First-principles data

Within r2SCAN meta-GGA, the (310) face of orthorhombic CrMnFeC (#33) is found to have an E_vac − E_F of 4.21 eV.